Simulation summary

Within SevenNet-0 (machine-learned potential), monoclinic Ge₃N₂P₂ (space group Pm, #6) is found to have a cell volume V of 232.2 Å³ and a number of atoms in the cell of 14.
MgAlGe (space group Pnma) was studied in DFT (r2SCAN), where its volume of the conventional unit cell (Z = 4) equals 220.4 Å³.
hexagonal Cl₃Pu (space group P6₃/m, #176) was studied in DFT (PBEsol), where its volume of the conventional unit cell (Z = 2) equals 189.9 Å³.
hexagonal ordered GaTe₀.₂₅Se₀.₇₅ (space group P6₃mc, #186) was studied in r2SCAN+rVV10, where its unit-cell volume equals 415.8 Å³ and its number of atoms in the cell equals 16.
Within DFT (r2SCAN), cubic O₃W is found to have a cell volume V (4 atoms) of 54.72 Å³.
Within DFT (PBE), HfTaGaC (space group P63mc) is found to have a conventional cell volume (Z = 2) of 122.2 Å³.
monoclinic BaPd₂Sn (space group C2/m, #12) was studied in DFT (PBEsol), where its unit cell volume (Z = 2) equals 200.7 Å³.
Within DFT (PBEsol), orthorhombic MgO₃Ta (space group Cmcm, #63) is found to have a volume of the unit cell of 305.8 Å³, a number of formula units Z of 4 and a volume per atom of 15.29 Å³.